{"compound": "HfTaMnFe", "space_group": "F-43m", "method": "DFT-r2SCAN", "real permittivity ε′ at 633 nm": 17, "imaginary permittivity ε″ at 633 nm": 25}
{"compound": "La2RhAu3Al4", "space_group": "P-4m2", "method": "DFT-r2SCAN", "volume-normalised absorption cross-section of a small spherical particle in water over 400–700 nm [μm²/μm³]": 23, "volume-normalised absorption cross-section of a small spherical particle in water over 700–1350 nm [μm²/μm³]": 6.2}